Simulation summary

Compound	Space group	Functional	Volume per atom [Å^3/atom]
MgAs2O6	P-421m	SCAN	9.7
Sr₂HfNbO₆	Fm-3m	r2SCAN meta-GGA	13.6
orthorhombic LaAsS	Pnma	r²SCAN+D4	23.8
tetragonal YScV$_{2}$O$_{8}$	I$\bar{4}$m2	r2SCAN meta-GGA	12.5
C10H16N10S2Zn	C2/c	r²SCAN+rVV10	11.2
hexagonal Nb$_{2}$Ga	P$\bar{6}$2m	DFT (PBEsol)	16.9
monoclinic YGaCl$_{4}$	C2/m	r²SCAN+rVV10	28.6
hexagonal Ti$_{2}$V$_{2}$AlC$_{3}$	P6$_{3}$/mmc	r2SCAN meta-GGA	11.1